Task: estimate the r2SCAN+rVV10 result for monoclinic As2 Ba2 Sn1 (P21/c).
Answer: centre of gravity of the occupied As 4s states with respect to the top of the valence band -9.78 eV, arsenic 4p occupation number per atom 4.4 and centre of gravity of the occupied As 4p states with respect to the top of the valence band -1.55 eV

Task: estimate the r2SCAN+rVV10 result for monoclinic S4 Ta1 (C2/c).
Answer: first moment of the normalized tantalum partial phonon density of states 159 cm⁻¹ and first moment of the normalized sulfur partial phonon density of states 276 cm⁻¹

Task: estimate the DFT-HSE06 result for a defect pair of a vacancy on the oxygen sublattice and a vacancy on the oxygen sublattice (V_O–V_O) in anatase titanium dioxide (remark: the host may rearrange around v_O–v_O(+3); at or just beyond a band edge in HSE06).
Answer: ε(4+/3+) − E_v 3.73 eV and E_c − ε(4+/3+) -0.08 eV

Task: estimate the DFT-r2SCAN result for orthorhombic K1 Na1 S1 (Pnma).
Answer: root-mean-square displacement of K along one axis at 0 K 0.065 Å, root-mean-square displacement of Na along one axis at 0 K 0.070 Å and root-mean-square displacement of S along one axis at 0 K 0.059 Å

Task: estimate the r2SCAN+U result for triclinic Cr1 O7 P2 Zn1 (P-1).
Answer: shortest P–O bond length 1.50 Å, shortest Zn–O bond length 1.97 Å and shortest Cr–O bond length 1.98 Å

Q: What does r2SCAN+rVV10 with HSE06 band edges give for interstitial H in BaGeSiS4 (P21/m) (in the growth that favours it most)?
A: The formation energy E_f of the defect with charge +1 for a Fermi level at the top of the valence band is -0.24 eV, the formation energy E_f of the defect with charge -1 for a Fermi level at the top of the valence band is 3.41 eV and the formation energy E_f of the defect with charge -3 for a Fermi level at the top of the valence band is 10.88 eV.

Q: What does DFT-r2SCAN give for monoclinic Cu1 Ga8 Zn2 (C2/m)?
A: The position of the reflectivity dip is 570 nm and the reflectivity at the bottom of the spectral dip is 76 %.

Task: estimate the r2SCAN+rVV10 result for monoclinic F2 I1 Sn1 Tl1 (P21/m).
Answer: electron effective mass for density of states calculations 1.3 m0, electron effective density of states (Nc) at 300 K 3.7e+19 cm^-3, energy difference between the first and second conduction bands 0.00 eV, hole eff. mass 1.1 m0, valence band DOS mass 1.5 m0 and hole effective density of states (Nv) at 300 K 4.5e+19 cm^-3

Q: What does r2SCAN with HSE06 band edges give for W on Sn's site in rutile SnO2 (P42/mnm) (remark: further charges may be stable)?
A: The number of unpaired electrons in the +2 charge state is 0.00 and the number of unpaired electrons in the +1 charge state is 1.

Task: estimate the DFT-r2SCAN result for tetragonal As1 H1 Na2 (I4mm).
Answer: Pugh's ratio B/G 1.83, longitudinal acoustic velocity 3.95 km/s, transverse acoustic velocity 2.22 km/s, average sound speed v_avg 2.47 km/s, T_Debye 264 K and κ_min 0.60 W/(m K)

Q: What does DFT-PBEsol give for tetragonal Al1 W4 (I4/m)?
A: The atomic volume is 15.5 Å³ per atom.

Q: What does DFT-HSE06 give for TlSe-type In0.5Ga0.5Se?
A: The computed direct band gap is 0.345 eV.

Q: What does r2SCAN+rVV10 with HSE06 band edges give for α2-Ti3Al(0001) deposited on antifluorite lithium oxide (111) (remark: this method failed a lab check: a barrier's change between two metals on one substrate)?
A: The E_F − E_v at the interface is 4.39 eV.

Q: What does r2SCAN+SOC give for tetragonal Co1 Ir9 Ti2 (P4/mmm)?
A: The anisotropy constant K is 3.02 MJ/m³ and the magnetic anisotropy energy (MAE) is 3.2 meV per magnetic atom.

Task: estimate the r2SCAN+rVV10 shifted to the HSE06 gap result for YAtBr2 (C2/m).
Answer: refractive index at 589 nm at 37° to the c axis 1.99, principal refractive index at 589 nm (51° from a) 2.10 and refractive index at 589 nm for light polarized along b 2.11

Q: What does DFT-r2SCAN give for tetragonal B4 Co4 Sc1 (P42/nmc)?
A: The volume dependence of the magnetic moment, ∂ln m/∂ln V is 2.90 and the modulus of hydrostatic compression is 245 GPa.